Simulation summary

When F-43m BeSe(110) on I-42d CuGaS2(110) is calculated with r2SCAN+rVV10, the ideal work of separation is 1.39 J/m², the d_min (film–substrate) is 2.07 angstrom and the interface dipole Δ is -0.0295 eV.